r²SCAN run on RuSrF6 (space group P-1) finished: magnetisation = 0.23 T